crystal & space group & case & method & remark & result \\
\hline
ε-TaN & P-62m & +1.6% biaxial strain parallel to (0001) & HSE & - & lowest Γ-point phonon frequency excluding acoustic modes (imaginary reported as negative) 151.0 cm-1 \\
ZnIn₂S₂Se₂ & P1 & at 4 GPa & GGA-PBEsol & - & lowest Γ-point phonon frequency excluding acoustic modes (imaginary reported as negative) 70.01 cm-1 \\
CaCo2As2 & P-3m1 & - & r²SCAN & - & lowest Γ-point phonon frequency excluding acoustic modes (imaginary reported as negative) 102.4 cm-1 \\
Co4Fe & R-3m & - & MACE-MPA-0 (machine-learned potential) & - & lowest Γ-point phonon frequency excluding acoustic modes (imaginary reported as negative) 68.76 cm-1 \\
RbKBr2 & Fm-3m & on the lattice of RbKCl2 & DFT-LDA & - & lowest Γ-point phonon frequency excluding acoustic modes (imaginary reported as negative) 124.9 cm-1 \\
Nb₂AlSn₃ & Fdd2 & - & PET-MAD-S 1.6 (machine-learned potential) & - & lowest Γ-point phonon frequency excluding acoustic modes (imaginary reported as negative) 34.33 cm-1 \\
SrMgPtGe2 & I-4m2 & +2.25% biaxial strain in the (001) plane & GGA-PBEsol & - & lowest Γ-point phonon frequency excluding acoustic modes (imaginary reported as negative) 61.66 cm-1 \\
Mg4Cd3O7 & I4/mmm & - & GGA-PBEsol & - & lowest Γ-point phonon frequency excluding acoustic modes (imaginary reported as negative) 59.36 cm-1; average κ_L at room temperature 5.032 W m⁻¹ K⁻¹; lattice thermal conductivity perpendicular to the c axis at room temperature 5.769 W m⁻¹ K⁻¹; κ_l,avg (300 K, no isotope scattering) 5.074 W m⁻¹ K⁻¹ \\
InAlS2 & C2/c & - & GGA-PBEsol & - & lowest Γ-point phonon frequency excluding acoustic modes (imaginary reported as negative) 25.07 cm-1 \\
SrCa₂N₂ & P-3m1 & - & SevenNet-l3i5 (machine-learned potential) & - & lowest Γ-point phonon frequency excluding acoustic modes (imaginary reported as negative) 96.23 cm-1 \\
CsLaS2 & R-3m & on the lattice of CsErS2 & r²SCAN & - & lowest Γ-point phonon frequency excluding acoustic modes (imaginary reported as negative) 70.07 cm-1 \\
Sr₂CuS₃ & Immm & - & r²SCAN & - & lowest Γ-point phonon frequency excluding acoustic modes (imaginary reported as negative) 77.94 cm-1 \\
ordered InAs₀.₇₅Sb₀.₂₅ & P-4m2 & - & GGA-PBEsol & - & lowest Γ-point phonon frequency excluding acoustic modes (imaginary reported as negative) 36.95 cm-1; average κ_L at room temperature 10.92 W m⁻¹ K⁻¹; lattice thermal conductivity perpendicular to the c axis at room temperature 11.69 W m⁻¹ K⁻¹; lattice thermal conductivity parallel to c (300 K) 9.382 W m⁻¹ K⁻¹; κ_l,avg (300 K, no isotope scattering) 10.95 W m⁻¹ K⁻¹ \\
MoNiAl₂ & Fm-3m & under biaxial strain of +3% in the (001) plane, other dimensions fixed & MACE-MPA-0 (machine-learned potential) & - & lowest Γ-point phonon frequency excluding acoustic modes (imaginary reported as negative) 121.7 cm-1 \\
CaZn2Ag2 & I4/mmm & - & GGA-PBEsol & - & lowest Γ-point phonon frequency excluding acoustic modes (imaginary reported as negative) 89.25 cm-1; e-ph resistivity at room temperature (I ∥ ab) 9.701 uOhm cm; ρ_ph(300 K) along c 8.818 uOhm cm; electron-phonon coupling constant λ 0.335; mean free path l_e of conduction electrons at room temperature 11.56 nm \\
TaNi₂Si₃ & P-4m2 & - & HSE & - & lowest Γ-point phonon frequency excluding acoustic modes (imaginary reported as negative) 130.1 cm-1 \\
NaH2I & P21/m & - & SevenNet-0+D3(BJ) (machine-learned potential) & - & lowest Γ-point phonon frequency excluding acoustic modes (imaginary reported as negative) -78.85 cm-1 \\
K₂MnI₅Br & I4mm & cell parameters taken from Rb₂MnI₅Br & r²SCAN & - & lowest Γ-point phonon frequency excluding acoustic modes (imaginary reported as negative) -28.73 cm-1 \\
SrLuAuS₃ & Cmcm & - & MACE-MPA-0 (machine-learned potential) & - & lowest Γ-point phonon frequency excluding acoustic modes (imaginary reported as negative) 13.69 cm-1 \\
VSe & P63/mmc & +1% uniaxial strain along [0001] & GGA-PBEsol & not the ground state & lowest Γ-point phonon frequency excluding acoustic modes (imaginary reported as negative) 144.4 cm-1 \\
Ba₂PdPtH₈ & C2/m & - & vdW-DF-cx & - & lowest Γ-point phonon frequency excluding acoustic modes (imaginary reported as negative) 53.67 cm-1 \\
Ni2AuGa & P4/mmm & +1.2% biaxial strain in the (001) plane & r²SCAN & - & lowest Γ-point phonon frequency excluding acoustic modes (imaginary reported as negative) 96.63 cm-1 \\
wurtz-stannite Ag₂CdSiS₄ & - & +0.8% biaxial strain parallel to (010) & HSE & - & lowest Γ-point phonon frequency excluding acoustic modes (imaginary reported as negative) 35.97 cm-1 \\
V₃Zn₆Al₂Ga & C2/m & - & PET-OMAD-S (machine-learned potential) & - & lowest Γ-point phonon frequency excluding acoustic modes (imaginary reported as negative) 115.7 cm-1 \\